| crystal | symmetry | functional | result |
|---|---|---|---|
| copper scandium selenide (CuScSe2) | P4/mmm | PET-OMat-S (machine-learned potential) | unit cell volume (4 atoms) 78.39 Å³ |
| Ga4BN4As | R3m | rev-vdW-DF2 | unit cell volume (hexagonal axes, 30 atoms) 382.3 Å³ |
| cadmium mercury zinc telluride (CdHg2Zn3Te6) | P3m1 | vdW-DF-cx | unit cell volume (12 atoms) 386.0 Å³ |
| Ta6MgC3S6 | C2/m | r²SCAN | unit cell volume 509.8 Å³; number of atoms in the cell 32 |